{"formula": "ferroelectric orthorhombic zirconium(IV) oxide", "xc": "r²SCAN", "cell volume (12 atoms) [Å³]": 136.7}